| Compound | Space group | Theory | Formation energy per atom [eV/atom] |
|---|---|---|---|
| La$_{2}$CuS$_{4}$ | P2$_{1}$/m, No. 11 | r²SCAN | -1.88 |